DFT results

Task: estimate the GGA-PBEsol result for tetragonal Ru8Nb [I4/mmm].
Answer: volume of the conventional unit cell (18 atoms) 248.6 Å³

Task: estimate the PET-OMat-S+D3(BJ) (machine-learned potential) result for rhombohedral Lu6MoO12 [R-3].
Answer: cell volume (hexagonal axes, Z = 3) 715.6 Å³

Q: What does PET-MAD-S 1.6 (machine-learned potential) give for CsScS2 [R-3m]?
A: The conventional cell volume (hexagonal axes, 12 atoms) is 311.4 Å³.

Q: What does PBEsol+U+D3(BJ) give for rhombohedral BiSr2SbO6 [R-3]?
A: The cell volume (hexagonal axes, Z = 3) is 432.1 Å³ and the volume per atom is 14.40 Å³.

Q: What does r²SCAN give for TaRuP [Pnma]?
A: The cell volume is 167.4 Å³ and the number of formula units Z is 4.

Task: estimate the r²SCAN result for Co3Ni [P4/mmm].
Answer: conventional cell volume 42.85 Å³ and number of atoms in the cell 4

Q: What does GFN1-xTB (tight binding) give for orthorhombic NiCo2RuSi8 [Pmmm]?
A: The unit-cell volume (12 atoms) is 175.4 Å³.

Task: estimate the GGA-PBE result for orthorhombic Pd2As [Cmc2_1].
Answer: cell volume V (24 atoms) 382.0 Å³